- MgTe6O13 (R-3), at 300 K: r²SCAN cubic anharmonic force as a percentage of the harmonic force at classical thermal displacements 15, percentage contribution of four-phonon processes to the scattering of heat-carrying phonons 10, off-diagonal contribution to lattice thermal conductivity in percent 27
- BeSiAsP (I212121), at 300 K: r²SCAN cubic anharmonic force as a percentage of the harmonic force at classical thermal displacements 14, percentage contribution of four-phonon processes to the scattering of heat-carrying phonons 7, off-diagonal contribution to lattice thermal conductivity in percent 0.00
- Rb2CaCd2O4 (C2/m), at 300 K: r²SCAN cubic anharmonic force as a percentage of the harmonic force at classical thermal displacements 24, percentage contribution of four-phonon processes to the scattering of heat-carrying phonons 8, off-diagonal contribution to lattice thermal conductivity in percent 7
- VAl2Cl8 (C2/c), at T = 300 K: r²SCAN+U+rVV10 cubic anharmonic force as a percentage of the harmonic force at classical thermal displacements 20, percentage contribution of four-phonon processes to the scattering of heat-carrying phonons 18, off-diagonal contribution to lattice thermal conductivity in percent 19
- alpha-PbO2 (Pbcn), at 300 K: r²SCAN cubic anharmonic force as a percentage of the harmonic force at classical thermal displacements 17, percentage contribution of four-phonon processes to the scattering of heat-carrying phonons 5, off-diagonal contribution to lattice thermal conductivity in percent 4
- MnSnO4 (Cmmm), at 300 K: r²SCAN+U cubic anharmonic force as a percentage of the harmonic force at classical thermal displacements 13, percentage contribution of four-phonon processes to the scattering of heat-carrying phonons 5, off-diagonal contribution to lattice thermal conductivity in percent 1
- Ni3Zn2O8 (C2/m), at T = 600 K: r²SCAN+U cubic anharmonic force as a percentage of the harmonic force at classical thermal displacements 19, percentage contribution of four-phonon processes to the scattering of heat-carrying phonons 13, off-diagonal contribution to lattice thermal conductivity in percent 7
- Gd2Hf2O5S2 (I4/mmm), at 300 K: r²SCAN cubic anharmonic force as a percentage of the harmonic force at classical thermal displacements 14, percentage contribution of four-phonon processes to the scattering of heat-carrying phonons 6, off-diagonal contribution to lattice thermal conductivity in percent 4
- Ba3CeZrS6 (R-3c), at 600 K: r²SCAN+rVV10 cubic anharmonic force as a percentage of the harmonic force at classical thermal displacements 24, percentage contribution of four-phonon processes to the scattering of heat-carrying phonons 9, off-diagonal contribution to lattice thermal conductivity in percent 19
- Ba2Mg3F10 (C2/m), at 300 K: r²SCAN cubic anharmonic force as a percentage of the harmonic force at classical thermal displacements 19, percentage contribution of four-phonon processes to the scattering of heat-carrying phonons 19, off-diagonal contribution to lattice thermal conductivity in percent 41
- CdMgSi2As4 (I-4), at T = 600 K: r²SCAN cubic anharmonic force as a percentage of the harmonic force at classical thermal displacements 24, percentage contribution of four-phonon processes to the scattering of heat-carrying phonons 19, off-diagonal contribution to lattice thermal conductivity in percent 3
- Cu2SiSe3 (Cmc2_1), at T = 600 K: r²SCAN cubic anharmonic force as a percentage of the harmonic force at classical thermal displacements 30, percentage contribution of four-phonon processes to the scattering of heat-carrying phonons 23, off-diagonal contribution to lattice thermal conductivity in percent 8
- NbAlBa2O6 (Fm-3m), at T = 600 K: r²SCAN cubic anharmonic force as a percentage of the harmonic force at classical thermal displacements 18, percentage contribution of four-phonon processes to the scattering of heat-carrying phonons 9, off-diagonal contribution to lattice thermal conductivity in percent 15
- TiCa6O8 (Fm-3m), at T = 600 K: r²SCAN cubic anharmonic force as a percentage of the harmonic force at classical thermal displacements 20, percentage contribution of four-phonon processes to the scattering of heat-carrying phonons 9, off-diagonal contribution to lattice thermal conductivity in percent 18
- Sn2CdBeP4 (I-4), at T = 300 K: r²SCAN cubic anharmonic force as a percentage of the harmonic force at classical thermal displacements 17, percentage contribution of four-phonon processes to the scattering of heat-carrying phonons 8, off-diagonal contribution to lattice thermal conductivity in percent 0.00
- olivine-type Mg2GeSe4, at T = 600 K: r²SCAN cubic anharmonic force as a percentage of the harmonic force at classical thermal displacements 26, percentage contribution of four-phonon processes to the scattering of heat-carrying phonons 11, off-diagonal contribution to lattice thermal conductivity in percent 21
- Al2ScCON (R-3m), at T = 600 K: r²SCAN cubic anharmonic force as a percentage of the harmonic force at classical thermal displacements 19, percentage contribution of four-phonon processes to the scattering of heat-carrying phonons 7, off-diagonal contribution to lattice thermal conductivity in percent 5
- MnRb2S2 (Ibam), at T = 300 K: r²SCAN+rVV10 cubic anharmonic force as a percentage of the harmonic force at classical thermal displacements 25, percentage contribution of four-phonon processes to the scattering of heat-carrying phonons 11, off-diagonal contribution to lattice thermal conductivity in percent 9
- ZnMg6CaO8 (P4/mmm), at T = 600 K: r²SCAN cubic anharmonic force as a percentage of the harmonic force at classical thermal displacements 18, percentage contribution of four-phonon processes to the scattering of heat-carrying phonons 17
- VSbP2O8 (P2_1/m), at T = 600 K: r²SCAN+U cubic anharmonic force as a percentage of the harmonic force at classical thermal displacements 19, percentage contribution of four-phonon processes to the scattering of heat-carrying phonons 23, off-diagonal contribution to lattice thermal conductivity in percent 26
- VCr3GaTe8 (R3m), at T = 300 K: r²SCAN+rVV10 cubic anharmonic force as a percentage of the harmonic force at classical thermal displacements 19, percentage contribution of four-phonon processes to the scattering of heat-carrying phonons 16, off-diagonal contribution to lattice thermal conductivity in percent 7
- BiY3O7 (Cmcm), at T = 300 K: r²SCAN cubic anharmonic force as a percentage of the harmonic force at classical thermal displacements 14, percentage contribution of four-phonon processes to the scattering of heat-carrying phonons 19, off-diagonal contribution to lattice thermal conductivity in percent 21
- BeCsCl3 (C2/m), at T = 300 K: r²SCAN+rVV10 cubic anharmonic force as a percentage of the harmonic force at classical thermal displacements 22, percentage contribution of four-phonon processes to the scattering of heat-carrying phonons 19, off-diagonal contribution to lattice thermal conductivity in percent 18
- AlH3 (Fd-3m), at 600 K: r²SCAN cubic anharmonic force as a percentage of the harmonic force at classical thermal displacements 26, percentage contribution of four-phonon processes to the scattering of heat-carrying phonons 11, off-diagonal contribution to lattice thermal conductivity in percent 5
- ordered Mg0.75Zn0.25O (Cmmm), at T = 300 K: r²SCAN cubic anharmonic force as a percentage of the harmonic force at classical thermal displacements 14, percentage contribution of four-phonon processes to the scattering of heat-carrying phonons 10, off-diagonal contribution to lattice thermal conductivity in percent 4
- AgMnO2 (C2/m), at 300 K: r²SCAN+U cubic anharmonic force as a percentage of the harmonic force at classical thermal displacements 17, percentage contribution of four-phonon processes to the scattering of heat-carrying phonons 15, off-diagonal contribution to lattice thermal conductivity in percent 1
- alpha-Sr2CuB2O6, at T = 300 K: r²SCAN cubic anharmonic force as a percentage of the harmonic force at classical thermal displacements 15, percentage contribution of four-phonon processes to the scattering of heat-carrying phonons 11, off-diagonal contribution to lattice thermal conductivity in percent 9
- SrSbO2Cl (Cmcm), at 600 K: r²SCAN cubic anharmonic force as a percentage of the harmonic force at classical thermal displacements 22, percentage contribution of four-phonon processes to the scattering of heat-carrying phonons 15, off-diagonal contribution to lattice thermal conductivity in percent 11
- Sr2CoB2O6 (C2/m), at T = 600 K: r²SCAN+U cubic anharmonic force as a percentage of the harmonic force at classical thermal displacements 19, off-diagonal contribution to lattice thermal conductivity in percent 23
- AlIrFeZr (F-43m), at T = 300 K: r²SCAN cubic anharmonic force as a percentage of the harmonic force at classical thermal displacements 10, percentage contribution of four-phonon processes to the scattering of heat-carrying phonons 2, off-diagonal contribution to lattice thermal conductivity in percent 1
- rhombohedral Ca3SiO5 (R3m), at 300 K: r²SCAN cubic anharmonic force as a percentage of the harmonic force at classical thermal displacements 15, percentage contribution of four-phonon processes to the scattering of heat-carrying phonons 9, off-diagonal contribution to lattice thermal conductivity in percent 21
- AlInZnTeSe3 (P1), at T = 300 K: r²SCAN+rVV10 cubic anharmonic force as a percentage of the harmonic force at classical thermal displacements 19, percentage contribution of four-phonon processes to the scattering of heat-carrying phonons 8, off-diagonal contribution to lattice thermal conductivity in percent 1